Calculated properties

r2SCAN+rVV10 run on LiYNpS4 in Imma, No. 74 finished: effective mass of holes in the b direction = 1.7 m0, m*h,∥c = 6.5 m0, mh* (∥ a) = 13 m0